Q: What does DFT (r2SCAN) give for Ni2PtGe (P4/mmm)?
A: The width of the photon-energy range with hyperbolic dispersion is 0.00 eV and the absorptive part ε_2 of the interband dielectric function averaged from 800 to 2500 nm is 38.